{"compound": "Y4Ti2Nb2O15", "space_group": "Imm2", "method": "r²SCAN", "largest purely electronic Pockels coefficient rel [pm/V]": 1.44}
{"compound": "Bi(CO3)F", "space_group": "P-62m", "method": "r²SCAN", "largest purely electronic Pockels coefficient rel [pm/V]": 0.54}